Simulation summary

rutile germanium(IV) oxide, +3.6% shear, axes [001] and [100]; AM05; lowest optical phonon at the zone centre (negative if imaginary) 98.86 cm⁻¹
Na2Pb2S3 (space group C2/m); DFT (LDA); lowest optical phonon at the zone centre (negative if imaginary) 53.38 cm⁻¹
trigonal K2CuIrH6 (space group #164), ε_biax = +1% in the (0001) plane; DFT-r2SCAN; lowest optical phonon at the zone centre (negative if imaginary) -55.54 cm⁻¹
cubic HfAuIn (space group #216); PET-MAD-S 1.6 (machine-learned potential); lowest optical phonon at the zone centre (negative if imaginary) 135.1 cm⁻¹
Si2CN4 (space group Aea2), +1% biaxial strain in the (001) plane; DFT-PBEsol; lowest optical phonon at the zone centre (negative if imaginary) 114.4 cm⁻¹; mean electronic relative permittivity 3.580; long-wavelength refractive index (mean over directions) 1.892
Hg6ZnS2Se5 (space group R3m), on the lattice of Cd6ZnS2Se5; PET-OMAD-S (machine-learned potential); lowest optical phonon at the zone centre (negative if imaginary) 12.35 cm⁻¹
monoclinic Ta2Sn2S6TeSe (space group #8); PET-OMAD-S (machine-learned potential); lowest optical phonon at the zone centre (negative if imaginary) 36.95 cm⁻¹
tetragonal Cd3SnS3Se (space group #123); PET-MAD-S 1.6 (machine-learned potential); lowest optical phonon at the zone centre (negative if imaginary) -33.19 cm⁻¹
monoclinic SbS2 (space group #12); PBEsol+D3(BJ); lowest optical phonon at the zone centre (negative if imaginary) 55.93 cm⁻¹
Ba2ZnAl (space group R3m); PET-OMAD-S (machine-learned potential); lowest optical phonon at the zone centre (negative if imaginary) 50.03 cm⁻¹
hexagonal LaSbAs (space group #187); optB88-vdW; lowest optical phonon at the zone centre (negative if imaginary) 45.59 cm⁻¹
TiPt2In (space group Fm-3m); DFT-PBEsol; lowest optical phonon at the zone centre (negative if imaginary) 31.03 cm⁻¹